monoclinic Bi₂Si₂O₇ (space group C2/m, no. 12); HSE; cell volume V 306.5 Å³; number of formula units Z 2
MgO; revPBE+D3(BJ); cell volume V (Z = 4) 73.77 Å³
monoclinic In₃GaP₂Sb₂ (space group C2/m, no. 12); HSE; unit-cell volume (16 atoms) 371.8 Å³
LuGaF6 (space group R-3); r²SCAN; cell volume V (hexagonal axes) 341.1 Å³; number of atoms in the cell 24; volume per atom 14.21 Å³
tetragonal Ta₂Cu (space group I4/mcm, no. 140); r²SCAN+rVV10; unit cell volume (Z = 4) 188.5 Å³
monoclinic Tl₂IrBr₂Cl₄ (space group C2/m, no. 12); r²SCAN+rVV10; unit cell volume 470.2 Å³; number of atoms in the cell 18
hcp Cu (space group P63/mmc); GFN1-xTB (tight binding); conventional cell volume 28.01 Å³; number of atoms in the cell 2
orthorhombic ScNi₆Zn₆ (space group Immm, no. 71); r²SCAN; conventional cell volume (26 atoms) 332.5 Å³
tetragonal Cs₂TlHCl₆ (space group I4mm, no. 107); r²SCAN+rVV10; cell volume V 577.4 Å³; number of atoms in the cell 20
tetragonal TaNb₃Ru₄ (space group P4/mmm, no. 123); GGA-PBEsol; unit cell volume (8 atoms) 124.4 Å³
BaSr2Au3O6 (space group C2/m); r²SCAN; unit cell volume (24 atoms) 502.4 Å³
orthorhombic BaCaSn₂O₆ (space group Imm2, no. 44); MACE-MPA-0 (machine-learned potential); volume of the unit cell (20 atoms) 277.3 Å³
Th2CN (space group R-3m); GGA-PBE; conventional cell volume (hexagonal axes, Z = 3) 220.8 Å³
monoclinic SrCu₂Sn₂ (space group C2/m, no. 12); BLYP; unit cell volume 245.7 Å³; number of atoms in the cell 10
hexagonal Ti₆InGa (space group P6̄m2, no. 187); r²SCAN+SOC; unit cell volume 136.8 Å³; number of atoms in the cell 8
monoclinic KNaBi₂O₄ (space group C2, no. 5); r²SCAN; unit cell volume 285.3 Å³; number of formula units Z 2
rhombohedral InGaS₂ (space group R3m, no. 160); PBE+D3(BJ); volume of the unit cell (hexagonal axes) 284.3 Å³; number of formula units Z 3; volume per atom 23.69 Å³
orthorhombic La₂FeO₂S₂ (space group Ibam, no. 72); r²SCAN; unit cell volume 549.4 Å³; number of formula units Z 4
monoclinic Sc₄CI₄Cl (space group C2/m, no. 12); r²SCAN+rVV10; unit cell volume 521.8 Å³; number of atoms in the cell 20
LaPdCuGe2 (space group P4/nmm); r²SCAN; volume of the conventional unit cell 188.9 Å³; number of atoms in the cell 10
trigonal CaCu₂Te₂ (space group P3̄m1, no. 164); SevenNet-0 (machine-learned potential); unit cell volume (Z = 1) 122.7 Å³
tetragonal InGa₄ (space group P4/nbm, no. 125); AM05; unit cell volume (10 atoms) 202.4 Å³
tetragonal HfZr₃Ta₄N₄ (space group I4mm, no. 107); OFR2; cell volume 340.7 Å³; number of atoms in the cell 24
ScGeNbO6 (space group P42nm); r²SCAN; conventional cell volume 197.8 Å³; number of atoms in the cell 18; volume per atom 10.99 Å³